Simulation summary

We ran DFT (PBEsol) on CaCO in #107 and found that its conventional cell volume (6 atoms) is 79.15 Å³ and its volume per atom is 13.19 Å³.

When Zn3Cd5S8 in #8 is calculated with DFT (PBE), the conventional cell volume is 759.0 Å³ and the number of formula units Z is 2.

We ran r2SCAN meta-GGA on SnIn3Al4Cu4Sc4 in #71 and found that its conventional cell volume is 569.3 Å³, its number of atoms in the cell is 32 and its volume per atom is 17.79 Å³.

When Zn2CdS2Se in #160 is calculated with r2SCAN meta-GGA, the conventional cell volume (hexagonal axes) is 402.9 Å³ and the number of formula units Z is 3.

When TiTaC2 in I41/amd is calculated with r2SCAN meta-GGA, the conventional cell volume (16 atoms) is 170.2 Å³.

We ran PET-MAD-S 1.6+D3(BJ) (machine-learned potential) on AlGa2P3 in #119 and found that its conventional cell volume (Z = 2) is 240.5 Å³.

When Ni2Pd4AgBi in P4/mmm is calculated with DFT (PBEsol), the conventional cell volume (8 atoms) is 119.2 Å³ and the volume per atom is 14.90 Å³.

When NiRuSi2 in #4 is calculated with MACE-MPA-0 (machine-learned potential), the conventional cell volume (Z = 2) is 97.38 Å³.

We ran r2SCAN meta-GGA on titanium monotelluride in #62 and found that its conventional cell volume is 172.6 Å³ and its number of atoms in the cell is 8.

We ran DFT (PBEsol) on cobalt sulfarsenide in #14 and found that its conventional cell volume is 171.3 Å³ and its number of atoms in the cell is 12.

We ran HSE06 hybrid DFT on Ag2InAlSe4 in I-4 and found that its conventional cell volume is 423.4 Å³ and its number of formula units Z is 2.

When CdPb4TeSSe3 in #6 is calculated with DFT (PBEsol), the conventional cell volume is 551.4 Å³, the number of formula units Z is 2 and the volume per atom is 27.57 Å³.

When Hg2Pb4Se5Te in #164 is calculated with r2SCAN+SOC, the conventional cell volume is 336.3 Å³, the number of formula units Z is 1 and the volume per atom is 28.03 Å³.

We ran MACE-MPA-0 (machine-learned potential) on TaNb2Cr2N5 in Imm2 and found that its conventional cell volume is 203.0 Å³, its number of atoms in the cell is 20 and its volume per atom is 10.15 Å³.

When L1₁-ordered CuPt is calculated with SevenNet-0 (machine-learned potential), the conventional cell volume (hexagonal axes) is 84.25 Å³ and the number of formula units Z is 3.

When HgCdTe2 in #43 is calculated with DFT (PBEsol), the conventional cell volume is 1102 Å³ and the number of formula units Z is 8.

When Hg3S2Cl2 in #22 is calculated with r2SCAN meta-GGA, the conventional cell volume is 1594 Å³ and the number of formula units Z is 8.

When Al3InAs3P in #38 is calculated with GFN1-xTB (tight binding), the conventional cell volume (16 atoms) is 362.6 Å³ and the volume per atom is 22.66 Å³.

We ran r2SCAN meta-GGA on Li2Ti6O13 in C2/m and found that its conventional cell volume (42 atoms) is 520.4 Å³.

When MoW in #65 is calculated with vdW-DF2, the conventional cell volume (4 atoms) is 67.65 Å³.

When SnSSe in #186 is calculated with DFT-LDA (remark: doubtful: it relaxed to a cell whose proportions differ from the given one's by over 8%), the conventional cell volume (Z = 2) is 136.7 Å³.

We ran MACE-MPA-0 (machine-learned potential) on ZnHfO3 in R3c (remark: doubtful) and found that its conventional cell volume (hexagonal axes, Z = 6) is 361.9 Å³.

When hcp Cd in P63/mmc is calculated with PBE+D3(BJ), the conventional cell volume is 42.79 Å³, the number of atoms in the cell is 2 and the volume per atom is 21.39 Å³.

When Al2CoPt in #225 is calculated with DFT (PBEsol), the conventional cell volume is 207.8 Å³ and the number of formula units Z is 4.